Computed values

LaIrSiN (P4/nmm)
functional: r²SCAN
E_above_hull: 0.0 meV per atom
cohesive energy: 6.54 eV/atom
density of states at the Fermi energy: 0.26 per eV per atom
bare electronic specific heat coefficient γ: 2.48 mJ/(mol K²)
D_calc: 9.35 g/cc
SOC-corrected formation energy: -1.403 eV/atom

Os5AlSi4 (P4/mmm), temperature: 300
functional: self-consistent phonons (a learned potential corrected by r2SCAN, on DFT's structure as the potential relaxed it when warm)
vibrational entropy at room temperature from SCPH with an r2SCAN-corrected machine-learning potential: 264 J/(mol K)
temperature above which the structure is dynamically stable by SCPH with a machine-learning potential corrected to r2SCAN: 0.0 K
anharmonicity measure σ^A at room temperature without zero-point motion (SCPH, r2SCAN-corrected potential): 0.20

Y₂Cu₃ (Cmcm)
functional: r²SCAN
E_above_hull: 16 meV per atom
cohesive energy: 4.21 eV/atom
density of states at the Fermi energy: 0.60 per eV per atom
bare electronic specific heat coefficient γ: 7.10 mJ/(mol K²)
D_calc: 6.24 g/cc

Sr₂CaZnN (P4/mmm)
functional: r2SCAN+rVV10
E_above_hull: 79 meV per atom
cohesive energy: 3.01 eV/atom
density of states at the Fermi energy: 0.36 per eV per atom
bare electronic specific heat coefficient γ: 4.25 mJ/(mol K²)
D_calc: 3.70 g/cc

Li3Ba2MgBi4 (P-4m2)
functional: r2SCAN+rVV10
E_above_hull: 0.0 meV per atom
cohesive energy: 3.00 eV/atom
density of states at the Fermi energy: 0.08 per eV per atom
bare electronic specific heat coefficient γ: 1.9 mJ/(mol K²)
D_calc: 6.74 g/cc
SOC-corrected formation energy: -0.849 eV/atom

CaMn₂Bi₂ (P2₁/m)
functional: r²SCAN
S_vib(50 K): 41.5 J/(mol K)
S_vib(100 K): 97.5 J/(mol K)
S_vib(200 K): 173.5 J/(mol K)
S_vib(298 K): 221.0 J/(mol K)
S_vib(600 K): 307.0 J/(mol K)
S_vib(1000 K): 370.0 J/(mol K)

Zr₃CoB₇ (Cmcm)
functional: r²SCAN
E_above_hull: 84 meV per atom
cohesive energy: 6.76 eV/atom
density of states at the Fermi energy: 0.28 per eV per atom
bare electronic specific heat coefficient γ: 7.2 mJ/(mol K²)
D_calc: 6.20 g/cc

V8Ga2P (C2/m)
functional: r²SCAN
E_above_hull: 105 meV per atom
cohesive energy: 4.56 eV/atom
density of states at the Fermi energy: 0.72 per eV per atom
bare electronic specific heat coefficient γ: 18.6 mJ/(mol K²)
D_calc: 6.59 g/cc

Ti₂Nb₂MoCo₃ (P4mm), 2/2 SL
functional: PBEsol+DMFT
electronic specific heat coefficient: 37.288 mJ/(mol K²)

BaGd₂O₄ (Pnma)
functional: r²SCAN
S_vib(50 K): 16.8 J/(mol K)
S_vib(100 K): 56.0 J/(mol K)
S_vib(200 K): 129.5 J/(mol K)
S_vib(298 K): 186.2 J/(mol K)
S_vib(600 K): 298.9 J/(mol K)
S_vib(1000 K): 386.4 J/(mol K)

Ag₆MnF₁₂ (R3̄)
functional: r²SCAN
E_above_hull: 7 meV per atom
cohesive energy: 3.28 eV/atom
density of states at the Fermi energy: 0.40 per eV per atom
bare electronic specific heat coefficient γ: 18.1 mJ/(mol K²)
D_calc: 5.59 g/cc

AlP (aluminium phosphide) (Cmc2₁)
functional: r²SCAN
mean linear expansion coefficient α at room temperature: 2.881 ppm/°C
mean Gruneisen parameter ⟨γ⟩ (300 K): 0.475
isobaric heat capacity Cp at room temperature: 40.96 J/(mol K)
entropy S at T = 298.15 K: 40.82 J/(mol K)
experimental value: AlP (F-43m): linear thermal expansion coefficient 4.5 10⁻⁶/K (300 K), heat capacity 42 J/(mol K) (298 K); AlP (zincblende, F-43m): standard entropy 47.3 J/(mol K) (298.15 K)

ErCoC (P4₂/mmc)
functional: PBEsol+DMFT
electronic specific heat coefficient: 16.065 mJ/(mol K²)

ZnGeSe₂ (P3m1)
functional: r2SCAN+rVV10
constant-volume heat capacity at 50 K: 39.2 J/(mol K)
constant-volume heat capacity at 100 K: 72.0 J/(mol K)
constant-volume heat capacity at 200 K: 91.2 J/(mol K)
constant-volume heat capacity at 298 K: 95.6 J/(mol K)
constant-volume heat capacity at 600 K: 98.8 J/(mol K)
constant-volume heat capacity at 1000 K: 99.2 J/(mol K)

EuThAs₂ (R3̄m)
functional: r2SCAN+rVV10
E_above_hull: 0.0 meV per atom
cohesive energy: 5.37 eV/atom
density of states at the Fermi energy: 0.66 per eV per atom
bare electronic specific heat coefficient γ: 6.24 mJ/(mol K²)
D_calc: 7.99 g/cc
SOC-corrected formation energy: -1.665 eV/atom

Ni₂TiSiO₆ (P2₁/c)
functional: PET-OMat, harmonic, on a structure that the potential relaxed and DFT didn't
edge ratio ν_high/ν_low of the lowest-lying vibrational band gap predicted by an ML potential (1 for a gapless spectrum): 1.01
zero-point vibrational energy (ZPVE) from a machine-learning interatomic potential: 75.2 meV per atom
MLIP vibrational entropy S_vib at 298 K: 170 J/(mol K)

Ba₃Te₂Se (P3̄m1)
functional: r2SCAN+rVV10
constant-volume heat capacity at 50 K: 91.2 J/(mol K)
constant-volume heat capacity at 100 K: 130.8 J/(mol K)
constant-volume heat capacity at 200 K: 144.6 J/(mol K)
constant-volume heat capacity at 298 K: 147.6 J/(mol K)
constant-volume heat capacity at 600 K: 148.8 J/(mol K)
constant-volume heat capacity at 1000 K: 149.4 J/(mol K)

LaMg₂In₂ (P4/nmm)
functional: r²SCAN
E_above_hull: 39 meV per atom
cohesive energy: 2.85 eV/atom
density of states at the Fermi energy: 0.36 per eV per atom
bare electronic specific heat coefficient γ: 4.20 mJ/(mol K²)
D_calc: 5.25 g/cc

Mg₂NiGaO₆ (R3), -0.5% (0001) biaxial strain
functional: PBEsol+DMFT
electronic specific heat coefficient: 9.35 mJ/(mol K²)

Ca2Y2O5 (Pbam)
functional: PET-MAD, harmonic, at constant volume, on a structure that the potential relaxed and DFT didn't
harmonic phonon heat capacity at 298 K calculated with a machine-learned potential: 186.3 J/(mol K)

SrCa2S3 (P-3m1)
functional: r²SCAN
constant-volume heat capacity at 50 K: 29.4 J/(mol K)
constant-volume heat capacity at 100 K: 85.8 J/(mol K)
constant-volume heat capacity at 200 K: 127.8 J/(mol K)
constant-volume heat capacity at 298 K: 139.2 J/(mol K)
constant-volume heat capacity at 600 K: 147.0 J/(mol K)
constant-volume heat capacity at 1000 K: 148.8 J/(mol K)

Y4IrZn3 (P4/mmm)
functional: r²SCAN
E_above_hull: 33 meV per atom
cohesive energy: 4.03 eV/atom
density of states at the Fermi energy: 0.67 per eV per atom
bare electronic specific heat coefficient γ: 12.64 mJ/(mol K²)
D_calc: 7.06 g/cc
SOC-corrected formation energy: -0.516 eV/atom

Sr₂Mg₆IrPd (Fm3̄m)
functional: r²SCAN
E_above_hull: 71 meV per atom
cohesive energy: 2.77 eV/atom
density of states at the Fermi energy: 0.44 per eV per atom
bare electronic specific heat coefficient γ: 10.5 mJ/(mol K²)
D_calc: 3.92 g/cc
SOC-corrected formation energy: -0.260 eV/atom

Cu4AuGa2 (Immm)
functional: r²SCAN
E_above_hull: 40 meV per atom
cohesive energy: 3.61 eV/atom
density of states at the Fermi energy: 0.31 per eV per atom
bare electronic specific heat coefficient γ: 5.11 mJ/(mol K²)
D_calc: 10.21 g/cc
SOC-corrected formation energy: -0.090 eV/atom